C20H14N2S6 (P21/c), at 3 gigapascals by r2SCAN+D3(BJ) => largest H–ligand distance in the first coordination shell 1.086 angstrom, volumetric change -12.69 %
C10H8Br2Cl2N2Pd (P-1) by r2SCAN+D3(BJ) => largest H–ligand distance in the first coordination shell 1.081 angstrom
C10H5Cl2NO2 (P-1), at 1 gigapascals by HSE06+D3 => largest H–ligand distance in the first coordination shell 1.084 angstrom, volumetric change -7.532 %